Simulation summary

Boltzmann equation in r2SCAN run on Ba4Ca2LaAgHf8O24 in Pm, temperature: 300 finished: r²SCAN-calculated mean κ_ph at 300 K = 1.52 W m-1 K-1, minimum principal component of κ_ph(300 K) from the BTE at the r²SCAN level = 1.34 W m-1 K-1, ratio of maximum to minimum directional lattice thermal conductivity at 300 K from the Boltzmann transport equation with the r2SCAN functional = 1.22, mean phonon Γ/ω (r2SCAN, 300 K) = 5.3 %, off-diagonal share of the lattice thermal conductivity at 300 K from r2SCAN Boltzmann transport = 51.37 %
Boltzmann equation in r2SCAN run on Y2HgO4 in #164, temperature: 300 finished: r²SCAN-calculated mean κ_ph at 300 K = 6.48 W m-1 K-1, minimum principal component of κ_ph(300 K) from the BTE at the r²SCAN level = 6.25 W m-1 K-1, ratio of maximum to minimum directional lattice thermal conductivity at 300 K from the Boltzmann transport equation with the r2SCAN functional = 1.06, mean relative spectral width of the phonon modes at 300 K from Boltzmann transport theory at the r²SCAN level = 2.16 %, off-diagonal share of the lattice thermal conductivity at 300 K from r2SCAN Boltzmann transport = 2.34 %